First-principles data

O3-LiVO₂; rev-vdW-DF2; spin magnetic moment μ_S on the vanadium atom 1.16 μ_B
orthorhombic VOCl in No. 59; SCAN; spin magnetic moment μ_S on the vanadium atom 1.48 μ_B [lab value: ordered moment = 1.48 μB (orthorhombic, for V, 4 K)]